Calculated properties

At the DFT-r2SCAN level, Li3TmAs2 [P-3m1] shows an electric field gradient V$_{zz}$ at As of 0.77 ×10²¹ V/m², a η of the EFG at As of 0.00, an As quadrupolar coupling constant C$_{Q}$ (absolute value) of 5.76 MHz and a highest nuclear quadrupole resonance frequency of arsenic of 2.88 MHz. At the DFT-r2SCAN level, Sr8IrIn2 [C2/m] shows an electric field gradient V$_{zz}$ at In of -7.15 ×10²¹ V/m², a η of the EFG at In of 0.88, an In quadrupolar coupling constant C$_{Q}$ (absolute value) of 134 MHz and a highest nuclear quadrupole resonance frequency of indium of 20.8 MHz. At the DFT-r2SCAN level, MnNiAu [Cmcm] shows an electric field gradient V$_{zz}$ at Mn of -0.84 ×10²¹ V/m², a Mn quadrupolar coupling constant C$_{Q}$ (absolute value) of 6.70 MHz, a highest nuclear quadrupole resonance frequency of manganese of 1.89 MHz, an electric field gradient V$_{zz}$ at Ni of -1.43 ×10²¹ V/m² and a η of the EFG at Ni of 0.07. According to DFT-r2SCAN, the zirconium palladium copper silicide ZrPdCuSi$_{2}$ [I$\bar{4}$m2, #119] has an electric field gradient V$_{zz}$ at Zr of 2.15 ×10²¹ V/m², a η of the EFG at Zr of 0.00, a Zr quadrupolar coupling constant C$_{Q}$ (absolute value) of 9.14 MHz, a highest nuclear quadrupole resonance frequency of zirconium of 2.74 MHz, an electric field gradient V$_{zz}$ at Pd of -0.90 ×10²¹ V/m² and a η of the EFG at Pd of 0.00. At the DFT-r2SCAN level, the nickel aluminum silicide Ni$_{3}$Al$_{2}$Si [Cmmm, #65] shows an electric field gradient V$_{zz}$ at Al of 1.00 ×10²¹ V/m², a η of the EFG at Al of 0.18, an Al quadrupolar coupling constant C$_{Q}$ (absolute value) of 3.56 MHz, a highest nuclear quadrupole resonance frequency of aluminum of 1.06 MHz, an electric field gradient V$_{zz}$ at Si of -0.77 ×10²¹ V/m² and a η of the EFG at Si of 0.33. At the DFT-r2SCAN level, Ca4NH5 [Immm] shows an electric field gradient V$_{zz}$ at N of 1.75 ×10²¹ V/m², a η of the EFG at N of 0.11, a N quadrupolar coupling constant C$_{Q}$ (absolute value) of 0.867 MHz and a highest nuclear quadrupole resonance frequency of nitrogen of 0.675 MHz. At the r²SCAN+rVV10 level, Rb2UO2I4 [C2/m] shows an electric field gradient V$_{zz}$ at O of -0.32 ×10²¹ V/m², a η of the EFG at O of 0.34, an O quadrupolar coupling constant C$_{Q}$ (absolute value) of 0.196 MHz, a highest nuclear quadrupole resonance frequency of oxygen of 0.058 MHz, an electric field gradient V$_{zz}$ at I of -15.9 ×10²¹ V/m² and a η of the EFG at I of 0.97. According to DFT-r2SCAN, Sc$_{2}$SbSe [Pnma, #62] has an electric field gradient V$_{zz}$ at Sb of -1.45 ×10²¹ V/m², a η of the EFG at Sb of 0.03, a Sb quadrupolar coupling constant C$_{Q}$ (absolute value) of 19.1 MHz, a highest nuclear quadrupole resonance frequency of antimony of 5.73 MHz, an electric field gradient V$_{zz}$ at Se of 3.10 ×10²¹ V/m² and a η of the EFG at Se of 0.74. At the DFT-r2SCAN level, intermetallic La$_{12}$Ga$_{5}$Al [Immm, #71] shows an electric field gradient V$_{zz}$ at Al of -1.05 ×10²¹ V/m², a η of the EFG at Al of 0.90, an Al quadrupolar coupling constant C$_{Q}$ (absolute value) of 3.72 MHz and a highest nuclear quadrupole resonance frequency of aluminum of 0.998 MHz. At the DFT-r2SCAN level, intermetallic Sc$_{4}$Ru$_{3}$Sn [R$\bar{3}$m, #166] shows an electric field gradient V$_{zz}$ at Sn of -0.86 ×10²¹ V/m² and a η of the EFG at Sn of 0.00. At the DFT-r2SCAN level, SrMgAl2Ge2 [P-3m1] shows an electric field gradient V$_{zz}$ at Sr of -0.89 ×10²¹ V/m², a η of the EFG at Sr of 0.00, a Sr quadrupolar coupling constant C$_{Q}$ (absolute value) of 6.55 MHz, a highest nuclear quadrupole resonance frequency of strontium of 1.09 MHz, an electric field gradient V$_{zz}$ at Mg of 0.58 ×10²¹ V/m² and a η of the EFG at Mg of 0.00. According to r²SCAN+rVV10, the rubidium yttrium magnesium telluride RbYMgTe$_{3}$ [P2$_{1}$/m, #11] has an electric field gradient V$_{zz}$ at Rb of -1.02 ×10²¹ V/m², a η of the EFG at Rb of 0.68, a Rb quadrupolar coupling constant C$_{Q}$ (absolute value) of 3.28 MHz, a highest nuclear quadrupole resonance frequency of rubidium of 1.76 MHz, an electric field gradient V$_{zz}$ at Y of 2.43 ×10²¹ V/m² and a η of the EFG at Y of 0.25. According to DFT-r2SCAN, La$_{4}$COS$_{2}$ [P2/m, #10] has an electric field gradient V$_{zz}$ at C of 0.39 ×10²¹ V/m², a η of the EFG at C of 0.32, an electric field gradient V$_{zz}$ at O of -0.87 ×10²¹ V/m², a η of the EFG at O of 0.46, an O quadrupolar coupling constant C$_{Q}$ (absolute value) of 0.541 MHz and a highest nuclear quadrupole resonance frequency of oxygen of 0.156 MHz. According to r²SCAN+rVV10, the strontium antimonide Sr$_{3}$Sb [Pnma, #62] has an electric field gradient V$_{zz}$ at Sb of -8.06 ×10²¹ V/m², a η of the EFG at Sb of 0.03, a Sb quadrupolar coupling constant C$_{Q}$ (absolute value) of 106 MHz and a highest nuclear quadrupole resonance frequency of antimony of 31.7 MHz. According to r²SCAN+rVV10, C$_{12}$H$_{10}$Li$_{2}$O$_{6}$ [C2/c, #15] has an electric field gradient V$_{zz}$ at Li of 0.116 ×10²¹ V/m², a η of the EFG at Li of 0.26, a Li quadrupolar coupling constant C$_{Q}$ (absolute value) of 0.112 MHz and a highest nuclear quadrupole resonance frequency of lithium of 0.056 MHz. According to DFT-r2SCAN, the barium zinc silicide Ba$_{3}$Zn$_{2}$Si$_{4}$ [C2/m, #12] has an electric field gradient V$_{zz}$ at Zn of 8.84 ×10²¹ V/m², a η of the EFG at Zn of 0.23, a Zn quadrupolar coupling constant C$_{Q}$ (absolute value) of 26.1 MHz and a highest nuclear quadrupole resonance frequency of zinc of 7.75 MHz. According to DFT-r2SCAN, the calcium lanthanum copper silicide CaLa$_{2}$Cu$_{4}$Si$_{4}$ [Immm, #71] has an electric field gradient V$_{zz}$ at Ca of 0.68 ×10²¹ V/m², a η of the EFG at Ca of 0.05, a Ca quadrupolar coupling constant C$_{Q}$ (absolute value) of 0.675 MHz, a highest nuclear quadrupole resonance frequency of calcium of 0.145 MHz, an electric field gradient V$_{zz}$ at La of -5.26 ×10²¹ V/m² and a η of the EFG at La of 0.03. According to DFT-r2SCAN, KAl(CO$_{3}$)(OH)$_{2}$ [Cmcm, #63] has an electric field gradient V$_{zz}$ at K of 2.46 ×10²¹ V/m², a η of the EFG at K of 0.20, a K quadrupolar coupling constant C$_{Q}$ (absolute value) of 3.59 MHz, a highest nuclear quadrupole resonance frequency of potassium of 1.81 MHz, an electric field gradient V$_{zz}$ at Al of 1.14 ×10²¹ V/m² and a η of the EFG at Al of 0.60. According to DFT-r2SCAN, the iron nitride Fe$_{8}$N [I4/mmm, #139] has an electric field gradient V$_{zz}$ at N of -1.78 ×10²¹ V/m², a η of the EFG at N of 0.00, a N quadrupolar coupling constant C$_{Q}$ (absolute value) of 0.880 MHz and a highest nuclear quadrupole resonance frequency of nitrogen of 0.660 MHz. According to r²SCAN+rVV10, the sodium gold antimonide NaAu$_{2}$Sb$_{2}$ [C2/m, #12] has an electric field gradient V$_{zz}$ at Na of -0.28 ×10²¹ V/m², a η of the EFG at Na of 0.45, a Na quadrupolar coupling constant C$_{Q}$ (absolute value) of 0.700 MHz, a highest nuclear quadrupole resonance frequency of sodium of 0.361 MHz, an electric field gradient V$_{zz}$ at Sb of 12.8 ×10²¹ V/m² and a η of the EFG at Sb of 0.52. According to DFT-r2SCAN, intermetallic Hf$_{3}$NiZn$_{2}$Al$_{3}$ [P$\bar{6}$2m, #189] has an electric field gradient V$_{zz}$ at Al of 0.57 ×10²¹ V/m², a η of the EFG at Al of 0.92, an Al quadrupolar coupling constant C$_{Q}$ (absolute value) of 2.03 MHz and a highest nuclear quadrupole resonance frequency of aluminum of 0.544 MHz. According to r²SCAN+U, the cesium copper scandium fluoride CsCuScF$_{6}$ [Imma, #74] has an electric field gradient V$_{zz}$ at Cs of 2.39 ×10²¹ V/m², a η of the EFG at Cs of 0.49, a Cs quadrupolar coupling constant C$_{Q}$ (absolute value) of 0.199 MHz, a highest nuclear quadrupole resonance frequency of cesium of 0.041 MHz, an electric field gradient V$_{zz}$ at Cu of 29.6 ×10²¹ V/m² and a η of the EFG at Cu of 0.04. According to DFT-r2SCAN, intermetallic Hf$_{2}$IrAl$_{3}$ [P6$_{3}$/mmc, #194] has an electric field gradient V$_{zz}$ at Al of -1.27 ×10²¹ V/m², a η of the EFG at Al of 0.19, an Al quadrupolar coupling constant C$_{Q}$ (absolute value) of 4.52 MHz and a highest nuclear quadrupole resonance frequency of aluminum of 1.35 MHz. At the r²SCAN+U level, PdFeTeO$_{6}$ [C2, #5] shows an electric field gradient V$_{zz}$ at Fe of 19.6 ×10²¹ V/m², a η of the EFG at Fe of 0.03, an electric field gradient V$_{zz}$ at Te of 5.39 ×10²¹ V/m² and a η of the EFG at Te of 0.09. According to DFT-r2SCAN, intermetallic MnCuGa [P6$_{3}$/mmc, #194] has an electric field gradient V$_{zz}$ at Mn of -2.08 ×10²¹ V/m², a η of the EFG at Mn of 0.23, a Mn quadrupolar coupling constant C$_{Q}$ (absolute value) of 16.6 MHz, a highest nuclear quadrupole resonance frequency of manganese of 4.93 MHz, an electric field gradient V$_{zz}$ at Cu of 3.07 ×10²¹ V/m² and a η of the EFG at Cu of 0.38. According to r²SCAN+rVV10, Na2MgI2Br2 [Cmmm] has an electric field gradient V$_{zz}$ at Na of 0.187 ×10²¹ V/m², a η of the EFG at Na of 0.91, a Na quadrupolar coupling constant C$_{Q}$ (absolute value) of 0.471 MHz, a highest nuclear quadrupole resonance frequency of sodium of 0.266 MHz, an electric field gradient V$_{zz}$ at Mg of -0.086 ×10²¹ V/m² and a η of the EFG at Mg of 0.23. At the DFT-r2SCAN level, the palladium chromium sulfide PdCr$_{2}$S$_{4}$ [Fd$\bar{3}$m, #227] shows an electric field gradient V$_{zz}$ at Pd of 0.00 ×10²¹ V/m², an electric field gradient V$_{zz}$ at Cr of -0.74 ×10²¹ V/m², a η of the EFG at Cr of 0.00, a Cr quadrupolar coupling constant C$_{Q}$ (absolute value) of 2.68 MHz, a highest nuclear quadrupole resonance frequency of chromium of 1.34 MHz and an electric field gradient V$_{zz}$ at S of 4.28 ×10²¹ V/m². According to DFT-r2SCAN, intermetallic YSc$_{2}$Ru [P4/mmm, #123] has an electric field gradient V$_{zz}$ at Y of -7.17 ×10²¹ V/m², a η of the EFG at Y of 0.00, an electric field gradient V$_{zz}$ at Sc of -0.43 ×10²¹ V/m², a η of the EFG at Sc of 0.00, a Sc quadrupolar coupling constant C$_{Q}$ (absolute value) of 2.31 MHz and a highest nuclear quadrupole resonance frequency of scandium of 0.496 MHz. At the DFT-r2SCAN level, the barium cerium thorium oxide Ba$_{2}$CeThO$_{6}$ [P2$_{1}$/c, #14] shows an electric field gradient V$_{zz}$ at Ba of -8.80 ×10²¹ V/m², a η of the EFG at Ba of 0.08, a Ba quadrupolar coupling constant C$_{Q}$ (absolute value) of 50.2 MHz, a highest nuclear quadrupole resonance frequency of barium of 25.1 MHz, an electric field gradient V$_{zz}$ at Ce of 3.54 ×10²¹ V/m² and a η of the EFG at Ce of 0.78. At the r²SCAN+rVV10 level, the calcium yttrium telluride CaY$_{6}$Te$_{8}$ [Fm$\bar{3}$m, #225] shows an electric field gradient V$_{zz}$ at Ca of 0.00 ×10²¹ V/m², an electric field gradient V$_{zz}$ at Y of -0.87 ×10²¹ V/m² and a η of the EFG at Y of 0.76. At the r²SCAN+rVV10 level, the strontium thorium sulfide Sr$_{3}$ThS$_{7}$ [Imm2, #44] shows an electric field gradient V$_{zz}$ at Th of 13.2 ×10²¹ V/m², a η of the EFG at Th of 0.87, a Th quadrupolar coupling constant C$_{Q}$ (absolute value) of 992 MHz and a highest nuclear quadrupole resonance frequency of thorium of 268 MHz. At the r²SCAN+U+rVV10 level, the cesium rubidium cobalt chloride CsRb$_{2}$CoCl$_{5}$ [I4/mcm, #140] shows an electric field gradient V$_{zz}$ at Cs of -4.12 ×10²¹ V/m², a η of the EFG at Cs of 0.00, a Cs quadrupolar coupling constant C$_{Q}$ (absolute value) of 0.341 MHz, a highest nuclear quadrupole resonance frequency of cesium of 0.073 MHz, an electric field gradient V$_{zz}$ at Rb of -3.85 ×10²¹ V/m² and a η of the EFG at Rb of 0.09.